Simulation summary

Si-terminated La₂SiO₅(010) (X1 oxyorthosilicate structure) with a Ni(001) overlayer by r2SCAN+rVV10 with HSE06 band edges => n-type Schottky barrier 2.34 eV
MnFe₅Rh₆ (Cmmm, No. 65) by r²SCAN => ⟨V_Bader⟩(Mn) 10.3 Å3, ⟨V_Bader⟩(Fe) 10.4 Å3, ⟨V_Bader⟩(Rh) 16.8 Å3
kesterite-type Cu₂ZnSiSe₄ by r2SCAN with spin–orbit coupling (remark: The undoped crystal's own electrons and holes change the coefficient by 10 μV/K or more up to 10¹⁸ per cm³ at 900 K, and the second set's often at heavier doping and lower temperature too. Those values hang on the gap, and on giving electrons and holes the same relaxation time. r2SCAN usually makes a gap too narrow. HSE06 gives these bands a gap of 1.87 eV) => σaa/τ at zero doping and T = 600 K 0.00012 ×10¹⁸ per Ω m s, σaa/τ at zero doping and T = 900 K 0.0086 ×10¹⁸ per Ω m s, intrinsic electrical conductivity in the c direction divided by the relaxation time at 600 K 0.00012 ×10¹⁸ per Ω m s, intrinsic electrical conductivity in the c direction divided by the relaxation time at 900 K 0.0086 ×10¹⁸ per Ω m s
Hf₃Sn₂S₃Se₇ (P3m1, No. 156) by r2SCAN+rVV10 => me* 0.45 m₀
P2/c YTaO₄(001) on a C2/c Nb₂O₅(100) substrate by r2SCAN+rVV10 with HSE06 band edges => valence-band offset (YTaO₄ minus Nb₂O₅) 0.0495 eV, conduction-band offset (YTaO₄ minus Nb₂O₅) 1.58 eV
YBiO₄ (P2/c, No. 13), Dy at the Y position (Dy_Y), chemical potential limit: equilibrium with host decomposition phases by r2SCAN with HSE06 band edges => defect formation energy at the valence band maximum (q = +3) -1.91 eV, defect formation energy at the valence band maximum (q = 0) 0.06 eV
Cu₂AlF₆ (Pnnm, No. 58) by r²SCAN => Js 0.11 T
Ir₂RhCu (P4mm, No. 99) by HSE06 => computed energy band gap 0.00 eV
SrAl₂O₄ (P6₃, No. 173), at a temperature of 600 K by r²SCAN => κL ∥ a (within one 100 nm grain) 1.3 W m⁻¹ K⁻¹, lattice thermal conductivity κL of an individual 100 nm crystallite along the b axis 1.3 W m⁻¹ K⁻¹, c-axis κph within one 100 nm crystallite 1.6 W m⁻¹ K⁻¹
Mg₁₆ZrSn₁₅P₃₂ (I4̄, No. 82) by r2SCANh => ΔEf -0.45 eV atom⁻¹
SrLu2F8 (C2/m) by r2SCAN shifted to the HSE06 gap => refractive index n for 589 nm light polarised at 33° to the c axis 1.54, refractive index at 589 nm for light polarized at 21° to a 1.56, RI at 589 nm (along b) 1.56
Na₃Ce₂VSe₆ (C2/m, No. 12) by r2SCAN+rVV10 => nearest-neighbour bond length d(V–Se) 2.72 Å, nearest-neighbour bond length d(Ce–Se) 2.90 Å, nearest-neighbour bond length d(Na–Se) 2.94 Å